Computed values

B2Bi5Ga3 (#119) was studied in DFT (r2SCAN), where its density equals 7.747 g/cm³, its mean distance to the nearest neighbour equals 2.569 Å, its lattice constant a equals 4.228 Å, its lattice constant c equals 30.59 Å and its mean distance from the B site to its 4 nearest neighbours equals 2.486 Å.

Y3CuSnS7 (P63) was studied in r²SCAN + SOC, where its undoped Seebeck coefficient (a, 900 K) equals -187 μV/K and its undoped Seebeck coefficient (c, 900 K) equals -1044 μV/K.